Computed values

formula & space group & theory & result \\
\hline
Se3 Th1 Zn1 & #63 & r²SCAN & unit-cell volume 475.2 Å³; number of atoms in the cell 20; volume per atom 23.76 Å³ \\
Cu1 Si3 & #51 & r²SCAN & unit-cell volume (Z = 20) 1407 Å³ \\